Computed values

formula, symmetry, case, experimental value, theory, remark, result
SrZnSi, P6_3/mmc, -, -, BEEF-vdW, -, lowest zone-center optical phonon frequency (negative if imaginary) 87.79 cm-1
wurtzite GaAs, P6_3mc, for T = 600 K, -, r2SCAN, -, lattice thermal conductivity κL in the a direction 17 W m⁻¹ K⁻¹; κ_lat (b axis) 17 W m⁻¹ K⁻¹; κL along c 16 W m⁻¹ K⁻¹
P42/nmc ZrO2(001) on P4mm BaTiO3(100), -, -, -, r²SCAN+rVV10 with HSE06 band edges, -, valence band discontinuity ΔEv (positive if higher in ZrO2) -0.991 eV; conduction band discontinuity ΔEc (positive if higher in ZrO2) 1.42 eV
Ba6Mg7F26, Immm, -, -, HSE06, -, calculated minimum vertical gap between the valence and conduction bands 9.32 eV; calculated Eg^SOC 9.31 eV
cubic perovskite KNbO3, -, -, -, r²SCAN+SOC, -, spin-splitting coefficient αCB 0.00 eV Å
Sm2O2S(0001) with an AlInP2(100) [zincblende (110)] overlayer, -, -, -, r²SCAN+rVV10, -, ideal work of separation 1.00 J/m2; d_min (film–substrate) 1.77 angstrom; interfacial dipole 1.90 eV
CaMg4Au2, P4_2/mnm, -, -, r2SCAN, -, ΔHf -0.5 eV per atom
KSc(CO3)2, R-3, -, -, r2SCAN, -, effective mass of holes in the a–b plane 7.7 m0; effective hole mass along the crystallographic c axis 40 m0
La3Zn2Ga, P4/mmm, ε_biax = +0.75% in the (100) plane, -, HSE06, without LO-TO splitting, ω_max(Γ) 118 cm-1
CoBr2, P-3m1, -, bulk modulus = 24.9 GPa, r²SCAN+D3, D3 may have made this false, bulk modulus 25 GPa
carbon substitution for nitrogen at the ZrB2(0001)/GaN(0001) interface, -, 2.85×10¹⁴/cm², -, r2SCAN, a lone dopant may differ; an idealized interface; this method failed its lab check on Si and Ge, change in electron barrier height upon doping 0.03 eV
C10H6O4, Fdd2, -, -, r²SCAN+rVV10, -, "calculated direct band gap deformation potential ∂Eg,dir/∂ln V 0.88 eV; bulk modulus B 14.6 GPa"